Calculated properties

BaTl2 (P63/mmc) by r2SCAN -> hyperbolic spectral bandwidth Δ(ħω) 0.00 eV, average interband contribution to Im(ε) in the 800–2500 nm range 34
Ta3Pd2Pt2 (Cmmm) by r2SCAN -> hyperbolic spectral bandwidth Δ(ħω) 0.00 eV, average interband contribution to Im(ε) in the 800–2500 nm range 48
V4GeC2Sb (P-6m2) by r2SCAN -> hyperbolic spectral bandwidth Δ(ħω) 0.00 eV, average interband contribution to Im(ε) in the 800–2500 nm range 49
Pd2PrSi2 (I4/mmm) by r2SCAN -> hyperbolic spectral bandwidth Δ(ħω) 0.00 eV, average interband contribution to Im(ε) in the 800–2500 nm range 26
PtSr2 (C2/m) by r²SCAN+rVV10 -> hyperbolic spectral bandwidth Δ(ħω) 0.00 eV, average interband contribution to Im(ε) in the 800–2500 nm range 24
V4ZnGeC2 (P-6m2) by r2SCAN -> hyperbolic spectral bandwidth Δ(ħω) 0.00 eV, average interband contribution to Im(ε) in the 800–2500 nm range 44
Cu4Ga3Sc2 (Cmce) by r2SCAN -> hyperbolic spectral bandwidth Δ(ħω) 0.00 eV, average interband contribution to Im(ε) in the 800–2500 nm range 50
Ca2GePd6 (R-3m) by r2SCAN -> hyperbolic spectral bandwidth Δ(ħω) 0.00 eV, average interband contribution to Im(ε) in the 800–2500 nm range 27
Al2NiY2 (Immm) by r2SCAN -> hyperbolic spectral bandwidth Δ(ħω) 0.00 eV, average interband contribution to Im(ε) in the 800–2500 nm range 31
Au2Ni3Sr (P6/mmm) by r2SCAN -> hyperbolic spectral bandwidth Δ(ħω) 0.00 eV, average interband contribution to Im(ε) in the 800–2500 nm range 31